Simulation summary

Calculations on Hf₅C₄As [No. 71] with HSE yield a volume of the conventional unit cell of 278.4 Å³ and a number of formula units Z of 2.